Calculated properties

Calculations on Mg3(BO3)F3 (P63/m) with r²SCAN yield a lattice thermal conductivity along the most conductive direction at room temperature (BTE, r2SCAN) of 21.87 W/(m K).

With r²SCAN+rVV10 with HSE06 band edges, we obtain for Fd-3m La2Hf2O7(110) on P21/c Ca3WO6(010) a band offset VBM(La₂Hf₂O₇) − VBM(Ca₃WO₆) of 0.325 eV and a band offset CBM(La₂Hf₂O₇) − CBM(Ca₃WO₆) of 1.61 eV.

Calculations on CuYSrSe₂S (#63) with r²SCAN yield a vibrational contribution to the free energy at 50 K of 26 meV/atom, a vibrational contribution to the free energy at 100 K of 22 meV/atom, a vibrational contribution to the free energy at 200 K of 0.0 meV/atom, a vibrational contribution to the free energy at 298 K of -33 meV/atom, a vibrational contribution to the free energy at 600 K of -178 meV/atom and a vibrational contribution to the free energy at 1000 K of -430 meV/atom.

With HSE, we obtain for PaPtKS₃ (#63) a computed VBM–CBM gap of 1.44 eV.

With r²SCAN, we obtain for Al₄RhRu (#65) an average DOS within approximately ±0.2 eV of the Fermi level of 0.503 states/eV per atom.

Calculations on C3H7O5P (P21/c) with r²SCAN+rVV10 yield a C 2p orbital occupancy per atom of 2.8, a DOS-weighted average of E − E_VBM over occupied C 2p states of -4.06 eV, a H 1s orbital occupancy per atom of 0.6, a DOS-weighted average of E − E_VBM over occupied H 1s states of -5.20 eV, a P 3p orbital occupancy per atom of 1.4 and a DOS-weighted average of E − E_VBM over occupied P 3p states of -5.42 eV.

With r²SCAN, we obtain for Ta3AuC2 (P63/mmc) a R(450 nm) of 50 %, a R(550 nm) of 60 %, a R(633 nm) of 61 % and a R(650 nm) of 61 %.

With r²SCAN, we obtain for Pd2Au6Ga (P-1) a Ga 4p orbital occupancy per atom of 2.3 and an occupied Ga 4p band center relative to the Fermi level of -4.40 eV.

With r²SCAN, we obtain for Rh₅Fe₂Mo (#139) a Mo 4d orbital occupancy per atom of 5.0, an occupied Mo 4d band center relative to the Fermi level of -3.34 eV, a Fe 3d orbital occupancy per atom of 6.4, an occupied Fe 3d band center relative to the Fermi level of -3.69 eV, a Rh 4d orbital occupancy per atom of 8.3 and an occupied Rh 4d band center relative to the Fermi level of -3.16 eV.

Calculations on BiLiBr₄ (#12) with r²SCAN+rVV10, harmonic yield a min ω_opt(Γ) (r2SCAN, < 0 if imaginary) of 45 1/cm, a r2SCAN maximum zone-center phonon frequency without the nonanalytic correction of 245 1/cm, a softest cell-doubling zone-boundary phonon in r2SCAN (imaginary frequencies given as negative) of 18 1/cm, a r²SCAN minimum phonon frequency (negative if imaginary, otherwise set to 0) of 0 1/cm, a highest r2SCAN phonon frequency of 278 1/cm and an average phonon frequency (r2SCAN) of 110 1/cm.

Calculations on Na2Nb4O7(SeO3)4 (P-1) with r²SCAN yield a K/μ of 1.66, a speed of longitudinal sound waves of 5.16 km s⁻¹, a shear sound velocity of 2.98 km s⁻¹, an average sound velocity of 3.31 km s⁻¹, a Debye temperature of 405 K and a minimum lattice thermal conductivity of 1.0 W/(m K).

Calculations on Y5Ni (C2/m) with r²SCAN yield an Y 4d partial density of states at the Fermi level per eV per Y atom of 0.76 and a Ni 3d partial density of states at the Fermi level per eV per Ni atom of 0.41.

Calculations on V₄LiO₁₀ (#31) with r²SCAN+U yield a largest site-resolved magnetic moment of 0.64 μB, a volume magnetization μ0M of 0.00 T and a min(E_non-FM) − EFM of -9 meV per magnetic atom.

Calculations on Cd5Se4S (I-4) with r²SCAN+rVV10 yield an atomic volume of 27.7 Å³ per atom.

Calculations on ordered CsNaPS₃ (#12) with r²SCAN+rVV10 yield a ΔE_hull of 64 meV/atom, an atomization energy per atom of 3.47 eV per atom and a crystal density of 2.62 g/cm^3.

With HSE, we obtain for Pd₂SrSiAs (#107) a K0 of 100 GPa.